[r2SCAN] cubic Pd₃Si (Pm3̄m, #221): unit cell volume (Z = 1) = 56.66 Å³, volume per atom = 14.17 Å³
[r2SCAN] Rh2Ir2Si3As (Pc): unit cell volume = 231.2 Å³, number of formula units Z = 2
[LAK] cubic TiSiO₄ (F4̄3m, #216): unit cell volume (Z = 4) = 495.8 Å³
[HSEsol] sigma-phase Ta₂Al: unit cell volume (30 atoms) = 500.1 Å³
[r2SCAN] cubic Fe₁₄AlGe (Pm3̄m, #221): unit cell volume (16 atoms) = 191.2 Å³
[LDA] monoclinic AgSe (C2/c, #15): unit cell volume (8 atoms) = 160.6 Å³
[r2SCAN] monoclinic GaPO₄·H₂O (C2/c, #15): unit cell volume = 334.1 Å³, number of formula units Z = 4
[r2SCAN+rVV10] 2H-MoSe2 (P63/mmc): unit cell volume = 123.9 Å³, number of atoms in the cell = 6
[r2SCAN] orthorhombic NbW (Imma, #74): unit cell volume (8 atoms) = 134.6 Å³
[r2SCAN] AgTiVO5 (C2/m): unit cell volume (Z = 8) = 782.1 Å³
[PBEsol] KI (Fm-3m): unit cell volume = 345.0 Å³, number of formula units Z = 4
[r2SCAN] Au3NbS3Te (R3m): unit cell volume (hexagonal axes, 24 atoms) = 643.4 Å³, volume per atom = 26.81 Å³
[PBE+U] monoclinic Cs₂LiFe₃F₁₂ (C2/m, #12): unit cell volume (36 atoms) = 584.6 Å³, volume per atom = 16.24 Å³
[r2SCAN] B2 LuAu (Pm-3m): unit cell volume (Z = 1) = 43.27 Å³
[HSE12s] monoclinic Mn₂HgSeTe₂ (Cm, #8) (remark: not the ground state): unit cell volume (12 atoms) = 379.8 Å³
[LDA] hexagonal Ta₅Ge₃B (P6₃/mcm, #193): unit cell volume = 263.2 Å³, number of atoms in the cell = 18
[LAK] CuRh2Al (Fm-3m): unit cell volume (Z = 4) = 216.3 Å³
[PET-OMat-S (machine-learned potential)] chalcostibite CuSbS₂: unit cell volume (16 atoms) = 339.5 Å³, volume per atom = 21.22 Å³
[r2SCAN] YAgSn2S4 (P2/m): unit cell volume = 185.0 Å³, number of formula units Z = 1
[r2SCAN] triclinic Ga₅Ge₂Bi (P1, #1): unit cell volume (8 atoms) = 190.7 Å³
[PBEsol] InNbO4 (Cmcm): unit cell volume = 354.3 Å³, number of formula units Z = 4
[r2SCAN-L] orthorhombic NbGa (Cmcm, #63): unit cell volume = 132.4 Å³, number of atoms in the cell = 8, volume per atom = 16.56 Å³
[PBEsol] monoclinic Ra₄PdPt₄Cd (C2/m, #12): unit cell volume = 531.0 Å³, number of atoms in the cell = 20
[PBEsol] orthorhombic Ti₃TaNi₂ (Fmm2, #42): unit cell volume (24 atoms) = 348.0 Å³